Computed values

We ran DFT-r2SCAN on tetragonal Bi2CmO4Br (P4/mmm) and found that its nearest-neighbour Bi–O distance is 2.24 Å, its Cm–O nearest-neighbor distance is 2.45 Å and its nearest-neighbour Bi–Br distance is 3.51 Å.